| crystal | space group | theory | result |
|---|---|---|---|
| B2 MgY | - | MACE-MPA-0 (machine-learned potential) | cell volume (Z = 1) 55.18 Å³ |
| Pd3Sc | P63/mmc, no. 194 | DFT (r2SCAN) | cell volume (8 atoms) 126.5 Å³ |
| Ni4PdSr | P-6m2, no. 187 | DFT (PBEsol) | cell volume 88.91 Å³; number of atoms in the cell 6 |
| ULa2O6 | Immm, no. 71 | DFT (r2SCAN) | cell volume (Z = 2) 254.5 Å³; volume per atom 14.14 Å³ |
| Zn4BeS5 | I-4m2 | DFT (r2SCAN) | cell volume 369.6 Å³; number of formula units Z 2 |
| WTaB | Ima2, no. 46 | DFT (PBEsol) | cell volume (12 atoms) 152.5 Å³; volume per atom 12.71 Å³ |
| Cd3PdIr2 | Cmmm, no. 65 | SevenNet-0 (machine-learned potential) | cell volume 206.5 Å³; number of atoms in the cell 12 |
| Ti3Cu | Pm-3n | hybrid DFT (HSE06) | cell volume 123.3 Å³; number of formula units Z 2; volume per atom 15.41 Å³ |
| ZnMgLi2Rb2Se4 | C222, no. 21 | MACE-MPA-0+D3(BJ) (machine-learned potential) | cell volume 494.5 Å³; number of formula units Z 2 |
| Lu3O | P63/mcm, no. 193 | TM | cell volume (8 atoms) 170.5 Å³; volume per atom 21.31 Å³ |
| Al3MgB8 | Pmmm, no. 47 | PET-OMat-S (machine-learned potential) | cell volume 104.6 Å³; number of atoms in the cell 12 |
| BiSnInAg3 | R3, no. 146 | PET-OMAD-S (machine-learned potential) | cell volume (hexagonal axes) 391.2 Å³; number of formula units Z 3; volume per atom 21.74 Å³ |
| Li25Lu6Ir5 | Pmm2 | DFT (r2SCAN) | cell volume 713.2 Å³; number of formula units Z 1; volume per atom 19.81 Å³ |
| C12H8Cl6O2 | P-1, no. 2 | r2SCAN+rVV10 | cell volume (56 atoms) 711.2 Å³ |
| ZrBe2 | P6/mmm, no. 191 | DFT (PBEsol) | cell volume 39.99 Å³; number of atoms in the cell 3 |
| Al2Pb3F12 | P21/c, no. 14 | DFT (r2SCAN) | cell volume (Z = 4) 911.2 Å³ |
| Cs2Te | P63/mmc, no. 194 | r2SCAN+rVV10 | cell volume 338.4 Å³; number of formula units Z 2 |
| Si5C | I-4m2, no. 119 | PET-OMAD-S (machine-learned potential) | cell volume 196.1 Å³; number of formula units Z 2 |
| Ga4C3 | R-3m, no. 166 | hybrid DFT (HSE06) | cell volume (hexagonal axes) 258.9 Å³; number of atoms in the cell 21 |
| CuAg5 | Amm2, no. 38 | DFT (PBEsol) | cell volume 190.6 Å³; number of atoms in the cell 12 |
| ordered In0.5Ga0.25Al0.25As | I-4, no. 82 | PET-MAD-S 1.6 (machine-learned potential) | cell volume 407.4 Å³; number of atoms in the cell 16; volume per atom 25.46 Å³ |
| PbCuZr6 | Fm-3m, no. 225 | DFT (r2SCAN) | cell volume 684.5 Å³; number of formula units Z 4; volume per atom 21.39 Å³ |
| Hf4Co4Ge7 | I4/mmm, no. 139 | PET-OMat-S (machine-learned potential) | cell volume 905.3 Å³; number of atoms in the cell 60 |
| Zn2In2Pb3P4 | P-3m1, no. 164 | PET-OMat-S (machine-learned potential) | cell volume 261.6 Å³; number of formula units Z 1 |
| NbSi | Cmcm | DFT (PBEsol) | cell volume 121.0 Å³; number of atoms in the cell 8 |
| PbGeCS | P3m1, no. 156 | rev-vdW-DF2 | cell volume 75.99 Å³; number of formula units Z 1; volume per atom 19.00 Å³ |
| ordered Si0.5Ge0.5 | Pmma, no. 51 | AM05 | cell volume (4 atoms) 86.05 Å³; volume per atom 21.51 Å³ |
| Pt5Ba | P6/mmm, no. 191 | PET-OMAD-S (machine-learned potential) | cell volume 113.5 Å³; number of atoms in the cell 6; volume per atom 18.91 Å³ |
| GaAcSi | P-6m2, no. 187 | DFT (r2SCAN) | cell volume 73.35 Å³; number of atoms in the cell 3 |
| VTi4N5 | R-3m, no. 166 | DFT (r2SCAN) | cell volume (hexagonal axes) 280.4 Å³; number of formula units Z 3 |
| AuPdCa2 | Fm-3m, no. 225 | DFT (r2SCAN) | cell volume (16 atoms) 360.4 Å³ |
| ordered In0.75Ga0.25N | I-42m, no. 121 | DFT (r2SCAN) | cell volume 230.9 Å³; number of atoms in the cell 16 |